DFT results

Mn2VAl [Fm-3m]; DFT (r2SCAN); stiffness coefficient c11: 170 GPa; stiffness coefficient c12: 74.9 GPa; stiffness coefficient c44: 117 GPa
Mg2Ga2S5 [P-3m1]; r2SCAN and r2SCAN+rVV10; high-frequency dielectric constant ε_∞: 5.16; ionic contribution to the dielectric constant: 4.33; refractive index (RI): 2.27; Δn: 0.047; optical reflectivity at photon energies below E_g: 0.151; α_el: 24.9 Å³ per formula unit
(001) CsAu2F7 surface [C2/c], 6.3 Å film; HISS+SOC; theoretical bandgap: 5.24 eV
Ca2Ta2O7 [P21]; hybrid DFT (HSE06); theoretical minimum direct band gap: 4.95 eV; theoretical fundamental gap including spin–orbit effects: 4.88 eV; theoretical E_g^dir (with SOC): 4.90 eV
Y2Cu2In3 [C2/m]; DFT (r2SCAN); PDOS(E_F) of yttrium 4d orbitals per eV per atom of Y: 0.61; PDOS(E_F) of copper 3d orbitals per eV per atom of Cu: 0.075; PDOS(E_F) of indium 5s orbitals per eV per atom of In: 0.034; PDOS(E_F) of indium 5p orbitals per eV per atom of In: 0.26
Ta3AsS6 [P63/mcm]; DFT (PBEsol); cell volume per atom: 18.4 A^3/atom
(100) AgHg2BS4 surface [Pmn21], terminated by S over Hg, from the bulk band edges; hybrid DFT (HSE06); surface electron affinity: 4.68 eV
hcp Lu, +3% biaxial strain in the (11-20) plane; PET-OMat-S (machine-learned potential); lowest Γ-point phonon frequency excluding acoustic modes (imaginary reported as negative): 64.65 cm^-1
LaTlSe2 [R-3m]; HSE06@PBE; theoretical minimum direct band gap: 2.593 eV
Ag2CuAsSe4 [I-42m]; DFT (r2SCAN); net spin moment: 0.00 μB per atom
CaY3Pd4 [P4/mmm]; DFT (r2SCAN); modulus of rigidity: 32.2 GPa; E-modulus: 85.7 GPa; ν: 0.33; theoretical density: 7.10 g/cm3; bulk modulus −V(∂P/∂V): 85.0 GPa; universal anisotropy index A^U: 0.05
Ta4CN3 [Pm-3m]; DFT (r2SCAN); modulus of rigidity: 157 GPa; E-modulus: 410 GPa; ν: 0.31; theoretical density: 15 g/cm3; bulk modulus −V(∂P/∂V): 351 GPa; universal anisotropy index A^U: 1.7
Pd5Ag [P4/mmm]; HSE03; theoretical bandgap: 0.00 eV
Ca2WN3 [P-1], at 600 K; DFT (r2SCAN); third-order force as a percentage of the second-order force for classical thermal displacements: 21; percentage share of four-phonon interactions in the scattering of heat-conducting phonons: 18; percentage of lattice thermal conductivity from wave-like tunnelling: 29
(101) chalcopyrite MgSnAs2 surface, terminated by a half-occupied layer of As over Mg, As and Sn; r2SCAN+rVV10; mean in-plane tensile surface stress: 1.9 N/m
Ba2Sr3CaMg2Si4O16 [P3m1]; DFT (r2SCAN); modulus of rigidity: 65.9 GPa; E-modulus: 165 GPa; ν: 0.25; theoretical density: 4.56 g/cm3; bulk modulus −V(∂P/∂V): 111 GPa; universal anisotropy index A^U: 0.28
Zr2InC MAX phase; DFT (r2SCAN); density of states at the Fermi energy: 0.26 per eV per atom
MgTaF6 [P-1]; DFT (r2SCAN); Weiss constant θ: 0.54 K
SrCa5Te6 [C2/m]; r2SCAN+rVV10 and r2SCAN; hole Fröhlich parameter α_h: 1.29; h⁺ polaron binding energy: 35 meV; m_pol (holes): 0.71 m0; average LO phonon energy: 26 meV
CsGa3S5 [P21/c]; r2SCAN+rVV10; mean Bader charge on cesium atoms: 0.84 e; mean Bader charge on gallium atoms: 1.31 e; mean Bader charge on sulfur atoms: -0.96 e
Sm2Mn3Cu9P7 [P-6]; DFT (r2SCAN); product of resistivity and electron mean free path along the least favourable axis: 185 ×10⁻¹⁶ Ω m²; charge-current spin polarization P_j: -6 %
MgInNpCl6 [P-31c]; r2SCAN+rVV10; J_s: 0.17 T
CsInI2 [R-3m]; DFT (LDA) (remark: without LO-TO splitting); highest optical phonon frequency at Γ: 78 cm^-1
IrAsTe4 [P2/m]; hybrid DFT (HSE06); theoretical fundamental gap including spin–orbit effects: 0.00 eV
cubic Pd (111) grown on hexagonal MoSe2 (0001); r2SCAN+rVV10; shortest nearest-neighbor distance across the interface: 2.48 Å; potential step due to the interface dipole: 0.43 eV
wulfenite (PbMoO4) [I41/a]; the Bethe-Salpeter equation for an X-ray absorption spectrum (on r2SCAN's bands); BSE absorption cross-section at the first O K-edge peak: 2.39 Mb
Ca3CrN4 [Pnma]; DFT (r2SCAN); mean Ca Bader volume: 12.3 Å^3; mean Cr Bader volume: 7.5 Å^3; mean N Bader volume: 16.0 Å^3
HfFe6Ge6 [P6/mmm]; DFT (r2SCAN); root-mean-square displacement of Hf along one axis at 298 K: 0.067 Å; root-mean-square displacement of Fe along one axis at 298 K: 0.065 Å; root-mean-square displacement of Ge along one axis at 298 K: 0.072 Å
Ti5Ga3 [P63/mcm]; DFT (r2SCAN); modulus of rigidity: 86.5 GPa; E-modulus: 211 GPa; ν: 0.22; theoretical density: 5.66 g/cm3; bulk modulus −V(∂P/∂V): 125 GPa; universal anisotropy index A^U: 0.06
SrRuRhSi2 [I-4m2]; DFT (r2SCAN); stiffness coefficient c11: 229 GPa; stiffness coefficient c12: 89.5 GPa; stiffness coefficient c13: 45.0 GPa; stiffness coefficient c33: 89.9 GPa; stiffness coefficient c44: 72.1 GPa; stiffness coefficient c66: 113 GPa
Ta12O29(PO4) [C2]; DFT (r2SCAN); mean Ta Bader volume: 9.3 Å^3; mean P Bader volume: 2.7 Å^3; mean O Bader volume: 15.0 Å^3
Ba2SrIn3 [Cmmm]; DFT (r2SCAN); stiffness coefficient c11: 54.2 GPa; stiffness coefficient c12: 4.1 GPa; stiffness coefficient c13: 22.5 GPa; stiffness coefficient c22: 54.9 GPa; stiffness coefficient c23: 20.1 GPa